| Compound | Space group | Method | Atomic volume [Å3/atom] |
|---|---|---|---|
| PbBa$_{2}$SiSe$_{6}$ | #5 | HSE06 | 31.9 |
| MgCuSr$_{3}$P$_{2}$F$_{3}$ | #164 | r2SCAN | 19.3 |
| TiZrCuSe$_{4}$ | #74 | r2SCAN | 22.2 |
| Tl$_{4}$SrBaO$_{4}$ | #10 | vdW-DF3-opt1 | 21.3 |